First-principles data

InZn2Rh (I4/mmm, no. 139); r2SCAN; atomic volume 15 Å^3/atom
24R-SiC (R3m, no. 160), boron at the carbon position (BC), site 3a at 0 0 0.24; r2SCAN with HSE06 band edges; luminescence band width at 300 K for capture of an electron by the defect with charge 0 0.42 eV
C4H6DyFO6 (C2/m, no. 12), (110) face, O-terminated, with DyHO beneath, from the bulk band edges; r2SCAN+rVV10 (remark: 4f levels left out); surface ionization energy 7.6 eV
alpha-GaN, manganese–beryllium complex (MnGa–BeGa); HSE06; ε(+1/0) − Ev 0.95 eV; Ec − ε(+1/0) 2.25 eV; ε(0/-1) − Ev 1.33 eV; Ec − ε(0/-1) 1.86 eV; ε(-1/-2) − Ev 2.14 eV; Ec − ε(-1/-2) 1.06 eV
IrBiTe (P213, no. 198), CB electrons; HSE06+SOC; maximum power factor divided by relaxation time at 300 K 20 ×10¹⁰ W/(m K² s); maximum power factor divided by relaxation time at 600 K 61 ×10¹⁰ W/(m K² s); maximum power factor divided by relaxation time at 900 K 100 ×10¹⁰ W/(m K² s)
Mg3Pd2In4 (C2/m); r2SCAN; average QTAIM atomic volume of Mg 8.1 Å³; average QTAIM atomic volume of Pd 26.6 Å³; average QTAIM atomic volume of In 28.3 Å³
Cd2Sb3I (C2/c, no. 15); r2SCAN+rVV10; calculated bandgap 1.1 eV
VTe4 (Cccm), neutral Te vacancy, 30-atom cell; r2SCAN (remark: doubtful: the moment doesn't fit the electron count, so bands are partly filled on this k-mesh); calculated HOMO-LUMO gap 0.000 eV
LaSF (Pnma, no. 62); r2SCAN+SOC; SOC-induced valence-band spin splitting 0.00 meV; valence-band linear Rashba/Dresselhaus spin-splitting coefficient 0.00 eV Å; conduction band spin-splitting energy 0.00 meV; CB spin-splitting coefficient α 0.00 eV Å
La2AgAl7 (P4mm), neutral La vacancy (next to 16 Al), 40-atom cell; SCAN+rVV10; electronic DOS in a window of about ±0.4 eV centered on the Fermi energy 0.312 states/eV per atom
BaBPO5 (P3121), holes; HSE06+SOC; thermopower at 300 K for a doping level of 1e+18 cm⁻³ 609 μV K⁻¹; thermopower at 300 K for a doping level of 1e+19 cm⁻³ 412 μV K⁻¹; thermopower at 300 K for a doping level of 1e+20 cm⁻³ 226 μV K⁻¹; thermopower at 300 K for a doping level of 1e+21 cm⁻³ 78 μV K⁻¹
NbPd2 (I4/mmm), (100) surface, 10.0 Å film; r2SCAN+D3(BJ); electronic DOS in a window of about ±0.2 eV centered on the Fermi energy 1.045 states/eV per atom
In2CaTe4 (Cccm, no. 66); r2SCAN+rVV10 and r2SCAN; band center of the strongest IR absorption 134 cm^-1; integrated IR intensity (strongest peak) 344 km/mol; total integrated IR intensity 1527 km/mol; maximum polar LO phonon wavenumber 190 cm^-1
TiFe2Cl8 (C2/m, no. 12); r2SCAN+U+rVV10; magnetic moment per atom 0.0 μB per atom
Ta5V3 (P4/mmm, no. 123), +2% biaxial strain in the (001) plane, other dimensions held; r2SCAN; average nearest-neighbor distance 2.771 angstrom; shortest V–neighbor distance in the first coordination shell 2.763 angstrom; longest V bond length in the first coordination shell 2.787 angstrom
UCs3F6 (C2/m, no. 12); r2SCAN+U; spacing between the uppermost valence band and the next one of like spin 0.00 eV
Pd2LaAs2 (I4/mmm, no. 139); PBEsol; ΔEf -0.9 eV/atom
TlBiSe2 (R-3m), start: HSE06; G0W0 from HSE06 with spin-orbit coupling; energy margin of the class assignment at the G0W0 level 0.06 eV; E_inv (G0W0, negative for inverted bands) 0.06 eV
Al3Ca3N5 (P-1, no. 2); r2SCAN+rVV10; ΔEf -1.5 eV/atom
TiRa4As4 (P-43n, no. 218); r2SCAN+rVV10; G 17 GPa; elastic modulus 45 GPa
Y2AtCl2 (C2/m, no. 12); r2SCAN+rVV10; electric field gradient (EFG) Vzz at astatine nuclei 25.9 ×10²¹ V/m²; asymmetry parameter of the electric field gradient at At 0.04
InPt2Tb (P63/mmc, no. 194); PBEsol; a 4.535 angstrom; cell parameter along the c axis 8.861 angstrom; crystallographic density Dx 13.97 g/cm^3; average nearest-neighbor distance 2.797 angstrom; closest atom–atom distance 2.737 angstrom
AgLa (Cmcm, no. 63); r2SCAN; μ0M 0.035 T; degree of spin polarisation at the Fermi energy 13 %
GeO2 (Ama2), electrons; HSE06+SOC; thermopower at 600 K for a doping level of 1e+18 cm⁻³ -490 μV K⁻¹; thermopower at 600 K for a doping level of 1e+19 cm⁻³ -295 μV K⁻¹; thermopower at 600 K for a doping level of 1e+20 cm⁻³ -121 μV K⁻¹